SrYCuSe2S [Cmcm] was studied in HSE06 + SOC, where its undoped electrical conductivity over relaxation time at 900 K equals 3.4e-05 ×10¹⁸ per Ω m s.
Within r2SCAN + SOC, Hf3Pt4Bi2Sb2 [I-42m] (remark: The undoped crystal's own electrons and holes change the coefficient by 10 μV/K or more up to 10¹⁸ per cm³ at 600 K and up to 10¹⁹ at 900 K, and the second set's often at heavier doping and lower temperature too. Those values, of which some even have their sign reversed, hang on the gap, and on giving electrons and holes the same relaxation time. HSE06 gives these bands a gap of 0.71 eV) is found to have an undoped electrical conductivity over relaxation time at 300 K of 5.8e-05 ×10¹⁸ per Ω m s, an undoped electrical conductivity over relaxation time at 600 K of 0.031 ×10¹⁸ per Ω m s and an undoped electrical conductivity over relaxation time at 900 K of 0.32 ×10¹⁸ per Ω m s.
Within r2SCAN + SOC, Bi2S3 [C2/m] (remark: The undoped crystal's own electrons and holes change the coefficient by 10 μV/K or more up to 10¹⁹ per cm³ at 600 K and up to 10²⁰ at 900 K, and the second set's often at heavier doping and lower temperature too. Those values, of which some even have their sign reversed, hang on the gap, and on giving electrons and holes the same relaxation time. r2SCAN usually makes a gap too narrow. HSE06 gives these bands a gap of 0.62 eV) is found to have an undoped electrical conductivity over relaxation time at 300 K of 0.00073 ×10¹⁸ per Ω m s, an undoped electrical conductivity over relaxation time at 600 K of 0.097 ×10¹⁸ per Ω m s and an undoped electrical conductivity over relaxation time at 900 K of 0.61 ×10¹⁸ per Ω m s.
CdGaSbSe [R3m] was studied in r2SCAN + SOC (remark: The undoped crystal's own electrons and holes change the coefficient by 10 μV/K or more up to 10¹⁸ per cm³ at 600 K and up to 10¹⁸ at 900 K, and the second set's often at heavier doping and lower temperature too. Those values hang on the gap, and on giving electrons and holes the same relaxation time. r2SCAN usually makes a gap too narrow. HSE06 gives these bands a gap of 0.74 eV), where its undoped electrical conductivity over relaxation time at 300 K equals 0.00013 ×10¹⁸ per Ω m s, its undoped electrical conductivity over relaxation time at 600 K equals 0.025 ×10¹⁸ per Ω m s and its undoped electrical conductivity over relaxation time at 900 K equals 0.19 ×10¹⁸ per Ω m s.
Pd3Bi2Se2 [C2/m] was studied in r2SCAN + SOC (remark: The undoped crystal's own electrons and holes change the coefficient by 10 μV/K or more up to 10²¹ per cm³ at 300 K, up to 10²¹ at 600 K and up to 10²¹ at 900 K, and the second set's often at heavier doping and lower temperature too. Those values, of which some even have their sign reversed, hang on the overlap, and on giving electrons and holes the same relaxation time. r2SCAN can close a real gap. HSE06 gives these bands no gap), where its undoped electrical conductivity over relaxation time along the best-conducting direction at 300 K equals 220 ×10¹⁸ per Ω m s, its undoped electrical conductivity over relaxation time along the best-conducting direction at 600 K equals 210 ×10¹⁸ per Ω m s, its undoped electrical conductivity over relaxation time along the best-conducting direction at 900 K equals 200 ×10¹⁸ per Ω m s, its second-largest principal value of intrinsic σ/τ at 300 K equals 150 ×10¹⁸ per Ω m s, its second-largest principal value of intrinsic σ/τ at 600 K equals 150 ×10¹⁸ per Ω m s and its second-largest principal value of intrinsic σ/τ at 900 K equals 140 ×10¹⁸ per Ω m s.
Within r2SCAN + SOC, HfP2 [Pnma] (remark: The undoped crystal's own electrons and holes change the coefficient by 10 μV/K or more up to 10²¹ per cm³ at 300 K, up to 10²¹ at 600 K and up to 10²¹ at 900 K, and the second set's often at heavier doping and lower temperature too. Those values, of which some even have their sign reversed, hang on the overlap, and on giving electrons and holes the same relaxation time. r2SCAN can close a real gap. HSE06 gives these bands no gap) is found to have an undoped electrical conductivity over relaxation time at 300 K of 84 ×10¹⁸ per Ω m s, an undoped electrical conductivity over relaxation time at 600 K of 85 ×10¹⁸ per Ω m s and an undoped electrical conductivity over relaxation time at 900 K of 87 ×10¹⁸ per Ω m s.
SrAg2SnS4 [I222] was studied in r2SCAN + SOC (remark: The undoped crystal's own electrons and holes change the coefficient by 10 μV/K or more up to 10¹⁸ per cm³ at 600 K and up to 10¹⁹ at 900 K, and the second set's often at heavier doping and lower temperature too. Those values hang on the gap, and on giving electrons and holes the same relaxation time. r2SCAN usually makes a gap too narrow. HSE06 gives these bands a gap of 1.11 eV), where its a-axis electrical conductivity per relaxation time σ/τ of the undoped material at 300 K equals 2.2e-05 ×10¹⁸ per Ω m s, its a-axis electrical conductivity per relaxation time σ/τ of the undoped material at 600 K equals 0.015 ×10¹⁸ per Ω m s, its a-axis electrical conductivity per relaxation time σ/τ of the undoped material at 900 K equals 0.17 ×10¹⁸ per Ω m s, its undoped electrical conductivity over relaxation time along the b axis at 300 K equals 1.8e-05 ×10¹⁸ per Ω m s, its undoped electrical conductivity over relaxation time along the b axis at 600 K equals 0.012 ×10¹⁸ per Ω m s and its undoped electrical conductivity over relaxation time along the b axis at 900 K equals 0.13 ×10¹⁸ per Ω m s.
Within r2SCAN + SOC, Ag4(SO4)Te [P213] (remark: The undoped crystal's own electrons and holes change the coefficient by 10 μV/K or more up to 10¹⁸ per cm³ at 900 K, and the second set's often at heavier doping and lower temperature too. Those values hang on the gap, and on giving electrons and holes the same relaxation time. r2SCAN usually makes a gap too narrow. HSE06 gives these bands a gap of 1.73 eV; The holes are so heavy that they may hop rather than move in bands, which the calculation assumes) is found to have an undoped electrical conductivity over relaxation time at 900 K of 0.0079 ×10¹⁸ per Ω m s.
Within HSE06 + SOC, chalcopyrite MgSnAs2 is found to have an a-axis electrical conductivity per relaxation time σ/τ of the undoped material at 900 K of 0.0017 ×10¹⁸ per Ω m s and a σc/τ (undoped, 900 K) of 0.0018 ×10¹⁸ per Ω m s.
Within HSE06 + SOC, MgGe2Se3 [Immm] is found to have an a-axis electrical conductivity per relaxation time σ/τ of the undoped material at 600 K of 0.00065 ×10¹⁸ per Ω m s, an a-axis electrical conductivity per relaxation time σ/τ of the undoped material at 900 K of 0.028 ×10¹⁸ per Ω m s, an undoped electrical conductivity over relaxation time along the b axis at 600 K of 0.0042 ×10¹⁸ per Ω m s, an undoped electrical conductivity over relaxation time along the b axis at 900 K of 0.14 ×10¹⁸ per Ω m s, a σc/τ (undoped, 600 K) of 0.00059 ×10¹⁸ per Ω m s and a σc/τ (undoped, 900 K) of 0.023 ×10¹⁸ per Ω m s.
Within HSE06, TmP [Fm-3m] is found to have an undoped electrical conductivity over relaxation time at 300 K of 66 ×10¹⁸ per Ω m s, an undoped electrical conductivity over relaxation time at 600 K of 68 ×10¹⁸ per Ω m s and an undoped electrical conductivity over relaxation time at 900 K of 71 ×10¹⁸ per Ω m s.
Within r2SCAN + SOC, Be2Ge2AsP3 [C2] (remark: The undoped crystal's own electrons and holes change the coefficient by 10 μV/K or more up to 10¹⁸ per cm³ at 900 K, and the second set's often at heavier doping and lower temperature too. Those values hang on the gap, and on giving electrons and holes the same relaxation time. r2SCAN usually makes a gap too narrow. HSE06 gives these bands a gap of 1.44 eV) is found to have an undoped electrical conductivity over relaxation time along the best-conducting direction at 600 K of 0.00039 ×10¹⁸ per Ω m s, an undoped electrical conductivity over relaxation time along the best-conducting direction at 900 K of 0.020 ×10¹⁸ per Ω m s, a second-largest principal value of intrinsic σ/τ at 600 K of 0.00034 ×10¹⁸ per Ω m s, a second-largest principal value of intrinsic σ/τ at 900 K of 0.018 ×10¹⁸ per Ω m s, a smallest principal value of intrinsic σ/τ at 600 K of 0.00019 ×10¹⁸ per Ω m s and a smallest principal value of intrinsic σ/τ at 900 K of 0.011 ×10¹⁸ per Ω m s.
Within r2SCAN + SOC, Ag2In2SiS6 [Cc] is found to have an undoped electrical conductivity over relaxation time along the best-conducting direction at 900 K of 0.00096 ×10¹⁸ per Ω m s, a second-largest principal value of intrinsic σ/τ at 900 K of 0.00088 ×10¹⁸ per Ω m s and a smallest principal value of intrinsic σ/τ at 900 K of 0.00086 ×10¹⁸ per Ω m s.
Within HSE06 + SOC, Y2S3 [Pnma] is found to have an a-axis electrical conductivity per relaxation time σ/τ of the undoped material at 900 K of 0.00051 ×10¹⁸ per Ω m s, an undoped electrical conductivity over relaxation time along the b axis at 900 K of 0.00070 ×10¹⁸ per Ω m s and a σc/τ (undoped, 900 K) of 0.00064 ×10¹⁸ per Ω m s.
ZnGaAsS [R3m] was studied in r2SCAN + SOC, where its undoped electrical conductivity over relaxation time at 900 K equals 0.00060 ×10¹⁸ per Ω m s.
Within HSE06 + SOC, AgVTeO6 [P-31c] is found to have an a-axis electrical conductivity per relaxation time σ/τ of the undoped material at 600 K of 0.00037 ×10¹⁸ per Ω m s, an a-axis electrical conductivity per relaxation time σ/τ of the undoped material at 900 K of 0.021 ×10¹⁸ per Ω m s, a σc/τ (undoped, 600 K) of 0.00014 ×10¹⁸ per Ω m s and a σc/τ (undoped, 900 K) of 0.0072 ×10¹⁸ per Ω m s.
Within r2SCAN + SOC, Rb2Pd3S4 [Fmmm] (remark: The undoped crystal's own electrons and holes change the coefficient by 10 μV/K or more up to 10¹⁸ per cm³ at 900 K, and the second set's often at heavier doping and lower temperature too. Those values hang on the gap, and on giving electrons and holes the same relaxation time. r2SCAN usually makes a gap too narrow. HSE06 gives these bands a gap of 2.20 eV) is found to have an a-axis electrical conductivity per relaxation time σ/τ of the undoped material at 900 K of 0.0046 ×10¹⁸ per Ω m s, an undoped electrical conductivity over relaxation time along the b axis at 900 K of 0.0030 ×10¹⁸ per Ω m s and a σc/τ (undoped, 900 K) of 0.0034 ×10¹⁸ per Ω m s.
Ca4P2Se [Fd-3m] was studied in r2SCAN + SOC, where its undoped electrical conductivity over relaxation time at 900 K equals 0.00069 ×10¹⁸ per Ω m s.
HfCoP [Pnma] was studied in HSE06 + SOC, where its σc/τ (undoped, 300 K) equals 13 ×10¹⁸ per Ω m s, its σc/τ (undoped, 600 K) equals 20 ×10¹⁸ per Ω m s and its σc/τ (undoped, 900 K) equals 28 ×10¹⁸ per Ω m s.
Within HSE06 + SOC, Ba2SnSbAs [P21/m] is found to have a smallest principal value of intrinsic σ/τ at 300 K of 0.0027 ×10¹⁸ per Ω m s, a smallest principal value of intrinsic σ/τ at 600 K of 0.099 ×10¹⁸ per Ω m s and a smallest principal value of intrinsic σ/τ at 900 K of 0.38 ×10¹⁸ per Ω m s.
BaAl2Si2 [I4/mmm] was studied in r2SCAN + SOC (remark: The undoped crystal's own electrons and holes change the coefficient by 10 μV/K or more up to 10²¹ per cm³ at 300 K, up to 10²¹ at 600 K and up to 10²¹ at 900 K, and the second set's often at heavier doping and lower temperature too. Those values hang on the overlap, and on giving electrons and holes the same relaxation time. r2SCAN can close a real gap. HSE06 gives these bands no gap), where its a-axis electrical conductivity per relaxation time σ/τ of the undoped material at 300 K equals 180 ×10¹⁸ per Ω m s, its a-axis electrical conductivity per relaxation time σ/τ of the undoped material at 600 K equals 180 ×10¹⁸ per Ω m s, its a-axis electrical conductivity per relaxation time σ/τ of the undoped material at 900 K equals 190 ×10¹⁸ per Ω m s, its σc/τ (undoped, 300 K) equals 150 ×10¹⁸ per Ω m s, its σc/τ (undoped, 600 K) equals 150 ×10¹⁸ per Ω m s and its σc/τ (undoped, 900 K) equals 150 ×10¹⁸ per Ω m s.
Within r2SCAN + SOC, KCuO [I4/mmm] (remark: The undoped crystal's own electrons and holes change the coefficient by 10 μV/K or more up to 10¹⁸ per cm³ at 900 K, and the second set's often at heavier doping and lower temperature too. Those values hang on the gap, and on giving electrons and holes the same relaxation time. r2SCAN usually makes a gap too narrow; The holes are so heavy that they may hop rather than move in bands, which the calculation assumes) is found to have an undoped electrical conductivity over relaxation time at 900 K of 0.00080 ×10¹⁸ per Ω m s.
TlPt2Se3 [P-3m1] was studied in HSE06 + SOC, where its undoped electrical conductivity over relaxation time at 600 K equals 0.0019 ×10¹⁸ per Ω m s and its undoped electrical conductivity over relaxation time at 900 K equals 0.070 ×10¹⁸ per Ω m s.
chalcopyrite CuGaSe2 was studied in r2SCAN + SOC (remark: The undoped crystal's own electrons and holes change the coefficient by 10 μV/K or more up to 10¹⁸ per cm³ at 600 K and up to 10¹⁹ at 900 K, and the second set's often at heavier doping and lower temperature too. Those values, of which some even have their sign reversed, hang on the gap, and on giving electrons and holes the same relaxation time. r2SCAN usually makes a gap too narrow. HSE06 gives these bands a gap of 1.30 eV), where its a-axis electrical conductivity per relaxation time σ/τ of the undoped material at 300 K equals 2.8e-05 ×10¹⁸ per Ω m s, its a-axis electrical conductivity per relaxation time σ/τ of the undoped material at 600 K equals 0.018 ×10¹⁸ per Ω m s, its a-axis electrical conductivity per relaxation time σ/τ of the undoped material at 900 K equals 0.21 ×10¹⁸ per Ω m s, its σc/τ (undoped, 300 K) equals 3.3e-05 ×10¹⁸ per Ω m s, its σc/τ (undoped, 600 K) equals 0.020 ×10¹⁸ per Ω m s and its σc/τ (undoped, 900 K) equals 0.22 ×10¹⁸ per Ω m s.